Simulation summary

tetragonal PtFeSc<sub>2</sub> (P4/mmm, No. 123) by r2SCAN meta-GGA -> μ_0M_s 0.23 T, spin polarisation P(E<sub>F</sub>) -43 %
tetragonal CuHfY (P4/nmm, No. 129) by DFT (PBEsol) -> volume per atom 21.5 Å3/atom
rhombohedral Cs<sub>3</sub>AsTe<sub>3</sub> (R3m, No. 160) by r2SCAN+rVV10 -> G-modulus 8 GPa, Young's modulus E 19 GPa
trigonal In<sub>4</sub>PSb<sub>3</sub> (P3m1, No. 156) by r2SCAN meta-GGA -> lowest zone-centre optic mode frequency (negative when imaginary) 29.48 cm⁻¹
MoTaS<sub>2</sub>Se<sub>2</sub>, two-dimensional crystal, ε<sub>xx</sub> = +4%, other strain components zero, x ∥ shortest lattice vector by HSE06 hybrid DFT (remark: doubtful) -> work function 6.08 eV
Mo<sub>4</sub>S<sub>5</sub>Se<sub>2</sub>Te, neutral Se vacancy (site 2 of 2) in a sheet, 36-atom simulation cell by DFT-LDA (remark: doubtful) -> valence band maximum below the vacuum level 5.34 eV
cubic TaTi<sub>3</sub>Sr<sub>4</sub>O<sub>12</sub> (Im-3m, No. 229) by r2SCAN+U -> unscreened Drude plasma energy 2.40 eV, lowest plasmon excitation energy 1.12 eV, spectral width of the transmission window above the plasmon 2.71 eV, absorptance averaged over the solar spectrum in the opaque limit 79 %, T<sub>vis</sub> of a 10 nm film 96 %, average interband dielectric loss factor ε″ over the 800–2500 nm band 0.08
AgPS3 (C2/m) by r2SCAN meta-GGA -> dE_g/dP 13.7 meV/GPa, calculated derivative of the band gap with respect to ln V -0.19 eV, calculated derivative of the smallest direct gap with respect to ln V 0.39 eV, B 13.8 GPa
tetragonal NiBa<sub>2</sub>O<sub>4</sub> (I4/mmm, No. 139) by r2SCAN+U -> optical absorption per unit volume of a small spherical particle in water between 400 and 700 nm 21 μm²/μm³, optical absorption per unit volume of a small spherical particle in water between 700 and 1350 nm 15 μm²/μm³
rhombohedral PaCe<sub>3</sub>Ba<sub>3</sub>KAs<sub>8</sub> (R-3m, No. 166), temperature: 600, bands: hse06, carriers: holes, doping: 19 by strained cells' levels (r2SCAN, without spin-orbit coupling) -> hole deformation potential 1.7 eV
monoclinic Sn<sub>2</sub>GaTbO<sub>7</sub> (P2<sub>1</sub>/c, No. 14) by r2SCAN+rVV10 -> elongation of the equilibrium crystal shape 1.079, equilibrium morphology flatness 1.18, fractional area of the dominant set of symmetry-equivalent faces on the Wulff polyhedron 29 %, Wulff-averaged surface energy 1.32 J/m², E<sub>f</sub> of a 5 nm nanoparticle -2.197 eV atom⁻¹, equilibrium crystal shape (ECS) sphericity Ψ 0.91
CoRh2IrO8 (P2/m) by r2SCAN+U -> wavelength of the dip in reflectivity 670 nm, R at the reflectance dip 22 %
KAcPo2 (R-3m) by r2SCAN+rVV10 -> EFG V<sub>zz</sub> (K) -0.35 ×10²¹ V/m², electric field gradient asymmetry η at the potassium nucleus 0.00, magnitude of the K quadrupole coupling constant 0.517 MHz, max. NQR freq. (K) 0.258 MHz, EFG V<sub>zz</sub> (Ac) 2.90 ×10²¹ V/m², electric field gradient asymmetry η at the actinium nucleus 0.00
triclinic C<sub>8</sub>H<sub>8</sub>ClN<sub>3</sub>S (P-1, No. 2) by r2SCAN+rVV10 -> calculated smallest direct gap 2.73 eV
hexagonal AlWTiC (P-6m2, No. 187), -1% strain applied along the [1-100] axis by r2SCAN meta-GGA -> average strain perpendicular to the loading direction 0.243 %
cubic Rh<sub>3</sub>Ca<sub>2</sub>P (P4<sub>1</sub>32, No. 213) by r2SCAN meta-GGA -> G-modulus 48 GPa, Young's modulus E 129 GPa
monoclinic PtFeBr<sub>6</sub> (C2/c, No. 15) by r2SCAN+U+rVV10 -> volume per atom 27.2 Å3/atom
orthorhombic SnCr<sub>2</sub>O<sub>5</sub> (Cmcm, No. 63) by r2SCAN+U+rVV10 -> site magnetic moment (max.) 2.38 μ_B, μ_0M_s 0.00 T, energy by which FM order is favored over the best competing order -3 meV per magnetic atom
orthorhombic RuCdLi<sub>2</sub>F<sub>8</sub> (Cmmm, No. 65) by r2SCAN shifted to the HSE06 gap -> zero-frequency electronic refractive index 1.58, high-frequency relative permittivity 2.51, index of refraction at 589 nm 1.60, long-wavelength refractive-index anisotropy 0.093, birefringence at 589 nm 0.102, Abbe number V<sub>d</sub> 44
La4FeGa3O12 (P-1) by r2SCAN+U shifted to the HSE06 gap -> zero-frequency electronic refractive index 2.10, high-frequency relative permittivity 4.40, index of refraction at 589 nm 2.14, long-wavelength refractive-index anisotropy 0.031, birefringence at 589 nm 0.033, Abbe number V<sub>d</sub> 34
D022 niobium trialuminide by PBE0 -> formation energy from the elements -0.56 eV atom⁻¹
orthorhombic antimony trioxide (Pccn, No. 56), Cu at an interstitial site by HSE06 hybrid DFT -> (+2/+1) thermodynamic transition level above the valence band edge 0.72 eV, (+2/+1) thermodynamic transition level below the conduction band edge 2.47 eV, (+1/-1) thermodynamic transition level above the valence band edge 2.74 eV, (+1/-1) thermodynamic transition level below the conduction band edge 0.45 eV
Cd2ZnBe7Te10 (Pmm2), temperature: 300 by r2SCAN+rVV10 -> κ<sub>L</sub> along c at 300 K (r2SCAN-BTE) 3.27 W/(m K)
KNi2Se2 (I4/mmm) by revTPSS (remark: the magnetic order is undecided) -> net magnetization 0.37 μB/atom